[r²SCAN] Ni₂Y₂GeSi in #187 (remark: doubtful: it relaxed to a cell whose proportions differ from the given one's by over 8%): lowest zone-center optical phonon frequency (negative if imaginary) = 83.55 1/cm
[PET-OMAD-S (machine-learned potential)] anti-CdCl2-type Y₂C, -1.6% (0001) biaxial strain: lowest zone-center optical phonon frequency (negative if imaginary) = 132.9 1/cm
[GGA-PBEsol] CaSb2SnO6 in R3, +0.75% shear strain between [1-100] and [0001]: lowest zone-center optical phonon frequency (negative if imaginary) = 65.45 1/cm, orientationally averaged electronic relative permittivity εr,∞ = 4.484, directionally averaged long-wavelength refractive index = 2.118
[r²SCAN] Sr₂OIBr in #46, -0.75% (100) biaxial strain: lowest zone-center optical phonon frequency (negative if imaginary) = 43.34 1/cm, orientationally averaged electronic relative permittivity εr,∞ = 3.406, directionally averaged long-wavelength refractive index = 1.845
[r²SCAN] Cd₃BeSeTe₃ in #8: lowest zone-center optical phonon frequency (negative if imaginary) = 27.60 1/cm
[r²SCAN] InPt₂TiSr in #119: lowest zone-center optical phonon frequency (negative if imaginary) = 72.44 1/cm
[vdW-DF-cx] IrLa₂Ba in #160: lowest zone-center optical phonon frequency (negative if imaginary) = 29.41 1/cm
[PET-OMat-S (machine-learned potential)] Lu2GeSe in R-3m: lowest zone-center optical phonon frequency (negative if imaginary) = 89.43 1/cm
[GGA-PBEsol] In₃AuAs₂Te₂ in #115: lowest zone-center optical phonon frequency (negative if imaginary) = 20.35 1/cm
[PET-MAD-S 1.6+D3(BJ) (machine-learned potential)] AgBa₂Sb in #160: lowest zone-center optical phonon frequency (negative if imaginary) = 58.51 1/cm, Tr(κL)/3 at 300 K = 1.074 W/m·K, κL perpendicular to c at 300 K = 1.051 W/m·K, c-axis κ_lat at 300 K = 1.120 W/m·K, mean κ_lat of the monoisotopic crystal at T = 300 K = 1.077 W/m·K
[r2SCAN+D3(BJ)] SiSe₂ in #164, constrained to the SiS₂ lattice: lowest zone-center optical phonon frequency (negative if imaginary) = 151.7 1/cm
[r²SCAN] Mg3V2O8 in Cmce, +2.4% uniaxial strain along [001]: lowest zone-center optical phonon frequency (negative if imaginary) = 142.0 1/cm, orientationally averaged electronic relative permittivity εr,∞ = 3.551, directionally averaged long-wavelength refractive index = 1.884